Simulation summary

TlCuTiSe3 (P21/m) by r2SCAN -> conventional cell volume 278.5 Å³, number of atoms in the cell 12, volume per atom 23.21 Å³
GeSiO4 (P21212) by MACE-MPA-0 (machine-learned potential) -> conventional cell volume 104.3 Å³, number of formula units Z 2
rhombohedral Mg2SSe (R3m, rhombohedral) by SevenNet-l3i5+D3(BJ) (machine-learned potential) -> conventional cell volume (hexagonal axes) 288.1 Å³, number of formula units Z 3
orthorhombic Cu2RuS3 (Pca21, orthorhombic) by r2SCAN+rVV10 -> conventional cell volume (24 atoms) 343.0 Å³, volume per atom 14.29 Å³